Nd4O12Ti3 (space group R-3, rhombohedral)
functional: r²SCAN
remark: 4f moments left out
net magnetic moment: 0.00 μB per formula unit